Task: estimate the rSCAN result for ordered Cs2SnCl2I0.5Br1.5 in Amm2 (remark: doubtful).
Answer: real refractive index (193 nm) 1.707 and imaginary refractive index (193 nm) 0.632